{"formula": "Ba2ZnP2", "sg": "Ibam", "xc": "r²SCAN", "volume of the conventional unit cell (Z = 4) [Å³]": 573.8, "volume per atom [Å³]": 28.69}
{"formula": "HgCdS2", "sg": "P3m1", "xc": "HSE", "conventional cell volume [Å³]": 103.0, "number of formula units Z": 1}
{"formula": "InGaO3", "sg": "Cmc2_1", "xc": "SevenNet-0+D3(BJ) (machine-learned potential)", "cell volume V [Å³]": 254.7, "number of formula units Z": 4}
{"formula": "V4AuSiC2", "sg": "P-6m2", "xc": "r2SCAN+SOC", "cell volume (Z = 1) [Å³]": 94.35}